First-principles data

Formula  Symmetry  System  Theory  Remark  Result
HfNW2  P4/nmm  -  GGA-PBEsol  -  frequency of the lowest Γ-point optical mode (negative values denote imaginary frequencies) 83.87 cm^-1
AlGePS  P3m1  lattice fixed to that of AlPSiS  DFT-LDA  -  frequency of the lowest Γ-point optical mode (negative values denote imaginary frequencies) 76.45 cm^-1
Au2SnTe4Zn  I-4  -  GGA-PBEsol  -  frequency of the lowest Γ-point optical mode (negative values denote imaginary frequencies) 24.45 cm^-1
IrLaRh  Imma  -  HSE  -  frequency of the lowest Γ-point optical mode (negative values denote imaginary frequencies) 50.10 cm^-1
GeNbPd  I4/mmm  -  MACE-MPA-0 (machine-learned potential)  -  frequency of the lowest Γ-point optical mode (negative values denote imaginary frequencies) 71.83 cm^-1
Ru2PtAl3  Cmmm  at 1.5 GPa  HSE03  -  frequency of the lowest Γ-point optical mode (negative values denote imaginary frequencies) 113.7 cm^-1
CsOSbSr2  P4/mmm  -  MACE-MPA-0 (machine-learned potential)  -  frequency of the lowest Γ-point optical mode (negative values denote imaginary frequencies) -49.50 cm^-1
FeMn2Si  F-43m  -  r²SCAN  not the ground state  frequency of the lowest Γ-point optical mode (negative values denote imaginary frequencies) 193.2 cm^-1
Mg2Hg5Se2Te5  R3m  -  SevenNet-0 (machine-learned potential)  -  frequency of the lowest Γ-point optical mode (negative values denote imaginary frequencies) 13.12 cm^-1
AsIn4P2Sb  P3m1  -  r²SCAN  -  frequency of the lowest Γ-point optical mode (negative values denote imaginary frequencies) 32.10 cm^-1; average κ_L at 300 K 15.12 W/(m K); κ_lat ⊥ c at 300 K 16.58 W/(m K); isotopically pure lattice thermal conductivity κ_pure at 300 K, averaged over x, y and z 15.17 W/(m K)
CoIrO6Y  P312  -  GGA-PBEsol  not the ground state  frequency of the lowest Γ-point optical mode (negative values denote imaginary frequencies) 140.3 cm^-1
Ag2NiSi  I4/mmm  -  MACE-MPA-0 (machine-learned potential)  -  frequency of the lowest Γ-point optical mode (negative values denote imaginary frequencies) -97.15 cm^-1
Nb5Al  Cmmm  -  GGA-PBEsol  -  frequency of the lowest Γ-point optical mode (negative values denote imaginary frequencies) 105.4 cm^-1
Cu2GeNi2  P-3m1  -  GGA-PBEsol  -  frequency of the lowest Γ-point optical mode (negative values denote imaginary frequencies) 97.85 cm^-1
Mg2ZrO4  Imma  -  rigid-ion Morse (force field)  -  frequency of the lowest Γ-point optical mode (negative values denote imaginary frequencies) 139.1 cm^-1
InZnZr2  P4/mmm  -  HSE  -  frequency of the lowest Γ-point optical mode (negative values denote imaginary frequencies) 99.08 cm^-1
Al2InLi3S6  I-4  lattice fixed to that of Li3InAl2Se6  GGA-PBEsol  -  frequency of the lowest Γ-point optical mode (negative values denote imaginary frequencies) 58.24 cm^-1; mean clamped-ion dielectric constant 4.465; isotropically averaged refractive index n(λ → ∞) 2.113; optical anisotropy Δn (n_e − n_o) 0.083
MgZnPb2As4  I-4  on the lattice of MgZnSn2As4  r²SCAN  -  frequency of the lowest Γ-point optical mode (negative values denote imaginary frequencies) 42.26 cm^-1
Ga3Mg2SiY6  I4mm  -2.4% biaxial (001) strain at constant perpendicular cell length  GGA-PBEsol  -  frequency of the lowest Γ-point optical mode (negative values denote imaginary frequencies) 84.63 cm^-1
CGe4Si  P3m1  at a pressure of 6 GPa  DFT-LDA  -  frequency of the lowest Γ-point optical mode (negative values denote imaginary frequencies) 62.21 cm^-1
defect chalcopyrite Ga2MgSe4  -  -  r²SCAN  -  frequency of the lowest Γ-point optical mode (negative values denote imaginary frequencies) 81.00 cm^-1; average κ_L at 300 K 6.967 W/(m K); κ_lat ⊥ c at 300 K 5.984 W/(m K); κ_L along the c axis at 300 K 8.932 W/(m K); isotopically pure lattice thermal conductivity κ_pure at 300 K, averaged over x, y and z 7.173 W/(m K)
KClF6  R-3  +0.75% uniaxial strain along [11-20]  r2SCAN+D3(BJ)  -  frequency of the lowest Γ-point optical mode (negative values denote imaginary frequencies) 71.19 cm^-1; mean clamped-ion dielectric constant 2.508; isotropically averaged refractive index n(λ → ∞) 1.584
CsI2  C2/m  -2% (100) biaxial strain  GGA-PBEsol  -  frequency of the lowest Γ-point optical mode (negative values denote imaginary frequencies) 13.58 cm^-1; mean clamped-ion dielectric constant 4.786; isotropically averaged refractive index n(λ → ∞) 2.188
Al6MgSc  P4/mmm  -  PET-OMat-S (machine-learned potential)  -  frequency of the lowest Γ-point optical mode (negative values denote imaginary frequencies) 145.1 cm^-1
CdPPt5  P4/mmm  -  r²SCAN  -  frequency of the lowest Γ-point optical mode (negative values denote imaginary frequencies) 57.79 cm^-1
TeZr  P4/nmm  +2.4% (001) biaxial strain  r2SCAN+D3(BJ)  doubtful  frequency of the lowest Γ-point optical mode (negative values denote imaginary frequencies) 31.64 cm^-1
AlHfIn2  I-4m2  -  SevenNet-0 (machine-learned potential)  -  frequency of the lowest Γ-point optical mode (negative values denote imaginary frequencies) 60.57 cm^-1
bixbyite Al2O3  -  -  LC-ωPBE+SOC  -  frequency of the lowest Γ-point optical mode (negative values denote imaginary frequencies) 251.3 cm^-1
Ga2AlN2As  P3m1  on the lattice of Ga2AlN2P  GGA-PBEsol  -  frequency of the lowest Γ-point optical mode (negative values denote imaginary frequencies) 34.89 cm^-1
SSe2Sr3  P-3m1  -  GGA-PBEsol  -  frequency of the lowest Γ-point optical mode (negative values denote imaginary frequencies) 80.16 cm^-1; mean clamped-ion dielectric constant 5.223; isotropically averaged refractive index n(λ → ∞) 2.285; optical anisotropy Δn (n_e − n_o) -0.003
BaCuO2  P4/nmm  -  SevenNet-l3i5 (machine-learned potential)  -  frequency of the lowest Γ-point optical mode (negative values denote imaginary frequencies) -78.07 cm^-1
Cu3SbS4  P-43m  -  MACE-MPA-0 (machine-learned potential)  -  frequency of the lowest Γ-point optical mode (negative values denote imaginary frequencies) 71.11 cm^-1